{"compound": "ordered Zn0.5Cd0.5Se", "space_group": "#26", "method": "r2SCAN", "volume of the unit cell [Å³]": 205.2, "number of atoms in the cell": 8, "volume per atom [Å³]": 25.65}
{"compound": "α-BaZr(PO4)2", "space_group": "C2/m", "method": "r2SCAN+rVV10", "cell volume (24 atoms) [Å³]": 353.0}
{"compound": "La3SbTe2", "space_group": "#71", "method": "r2SCAN", "volume of the unit cell [Å³]": 415.3, "number of atoms in the cell": 12}
{"compound": "Co3AsO8", "space_group": "#166", "method": "r2SCAN", "volume of the unit cell (hexagonal axes, 36 atoms) [Å³]": 371.5}
{"compound": "V", "space_group": "Im-3m", "method": "r2SCAN", "unit cell volume [Å³]": 26.62, "number of atoms in the cell": 2}
{"compound": "Sr4ZrTi3O12", "space_group": "#123", "method": "r2SCAN", "unit-cell volume [Å³]": 251.0, "number of formula units Z": 1, "volume per atom [Å³]": 12.55}
{"compound": "ordered Mg0.6Zn0.4O", "space_group": "#166", "method": "r2SCAN+rVV10", "conventional cell volume (hexagonal axes) [Å³]": 281.9, "number of atoms in the cell": 30, "volume per atom [Å³]": 9.395}
{"compound": "Mn2CoRh", "space_group": "#44", "method": "r2SCAN", "unit cell volume (8 atoms) [Å³]": 105.6}
{"compound": "In3Ga2As2PSb2", "space_group": "C2", "method": "GAM", "conventional cell volume [Å³]": 1212, "number of atoms in the cell": 40}
{"compound": "calcium zinc arsenate hydroxide", "space_group": "#19", "method": "r2SCAN", "cell volume [Å³]": 400.7, "number of atoms in the cell": 36}
{"compound": "IrGa3", "space_group": "#136", "method": "r2SCAN", "cell volume [Å³]": 281.0, "number of formula units Z": 4}
{"compound": "GeV2O5", "space_group": "#63", "method": "r2SCAN", "unit cell volume (32 atoms) [Å³]": 352.6}
{"compound": "Cs3KAu2P2", "space_group": "Pm", "method": "PBE0", "unit-cell volume (8 atoms) [Å³]": 272.9}
{"compound": "CdZn4SSe4", "space_group": "Imm2", "method": "PBEsol", "cell volume V (20 atoms) [Å³]": 454.9, "volume per atom [Å³]": 22.74}
{"compound": "strontium pyrophosphate", "space_group": "#2", "method": "HSE06", "unit cell volume [Å³]": 609.4, "number of atoms in the cell": 44, "volume per atom [Å³]": 13.85}
{"compound": "ordered Ta4NbMo0.5W0.5", "space_group": "#139", "method": "SevenNet-0 (machine-learned potential)", "unit-cell volume [Å³]": 427.9, "number of atoms in the cell": 24}
{"compound": "magnesium hydride", "space_group": "#62", "method": "MACE-MPA-0 (machine-learned potential)", "unit cell volume [Å³]": 99.32, "number of formula units Z": 4}
{"compound": "stannite Cu2HgGeS4", "space_group": "#121", "method": "r2SCAN+SOC", "cell volume V (Z = 2) [Å³]": 317.3}
{"compound": "BaMgPtGe2", "space_group": "#119", "method": "r2SCAN", "volume of the unit cell (10 atoms) [Å³]": 221.7}
{"compound": "MgRu2Se5", "space_group": "#29", "method": "r2SCAN+rVV10", "unit cell volume (Z = 4) [Å³]": 606.7}
{"compound": "La2ZnHg", "space_group": "Fm-3m", "method": "PBE", "unit cell volume (16 atoms) [Å³]": 456.7, "volume per atom [Å³]": 28.54}
{"compound": "ordered CsPbCl1.5I0.5Br", "space_group": "#25", "method": "MACE-MPA-0 (machine-learned potential)", "volume of the unit cell [Å³]": 422.9, "number of atoms in the cell": 10}
{"compound": "CsRb2SbF6", "space_group": "#146", "method": "r2SCAN", "volume of the unit cell (hexagonal axes) [Å³]": 646.5, "number of atoms in the cell": 30}
{"compound": "Sn2Ge3C5Si2", "space_group": "#1", "method": "r2SCAN", "unit-cell volume (Z = 1) [Å³]": 175.1}
{"compound": "barium zinc oxysulfide", "space_group": "#29", "method": "r2SCAN", "volume of the unit cell [Å³]": 337.7, "number of formula units Z": 4}
{"compound": "Mo2IrCu", "space_group": "#99", "method": "PBEsol", "unit cell volume (Z = 1) [Å³]": 56.64}
{"compound": "AuCu2Ag", "space_group": "#123", "method": "MACE-MPA-0 (machine-learned potential)", "unit cell volume [Å³]": 60.15, "number of formula units Z": 1, "volume per atom [Å³]": 15.04}
{"compound": "Pb2CdSnSe4", "space_group": "#10", "method": "MACE-MPA-0 (machine-learned potential)", "conventional cell volume (Z = 1) [Å³]": 222.1}
{"compound": "Ta2NbAl6", "space_group": "#21", "method": "PBE", "cell volume (Z = 2) [Å³]": 305.0, "volume per atom [Å³]": 16.95}
{"compound": "TiNb3", "space_group": "P4/mmm", "method": "SG4", "unit cell volume (4 atoms) [Å³]": 68.75}
{"compound": "silver gallium sulfide", "space_group": "#33", "method": "r2SCAN+D3(BJ)-ATM", "conventional cell volume (Z = 4) [Å³]": 341.2, "volume per atom [Å³]": 21.33}
{"compound": "Tl2Al", "space_group": "#139", "method": "LDA", "unit-cell volume (Z = 2) [Å³]": 145.3}